half-Heusler HoPtSb was studied in r²SCAN, where its vibrational Helmholtz energy A_vib at 50 K equals 21 meV/atom, its vibrational Helmholtz energy A_vib at 100 K equals 15 meV/atom, its vibrational Helmholtz energy A_vib at 200 K equals -10 meV/atom, its vibrational Helmholtz energy A_vib at 298 K equals -47 meV/atom, its vibrational Helmholtz energy A_vib at 600 K equals -206 meV/atom and its vibrational Helmholtz energy A_vib at 1000 K equals -475 meV/atom.
MgInCr4Se8 (F-43m, No. 216) was studied in r²SCAN, where its vibrational Helmholtz energy A_vib at 50 K equals 31 meV/atom, its vibrational Helmholtz energy A_vib at 100 K equals 27 meV/atom, its vibrational Helmholtz energy A_vib at 200 K equals 9 meV/atom, its vibrational Helmholtz energy A_vib at 298 K equals -21 meV/atom, its vibrational Helmholtz energy A_vib at 600 K equals -154 meV/atom and its vibrational Helmholtz energy A_vib at 1000 K equals -391 meV/atom.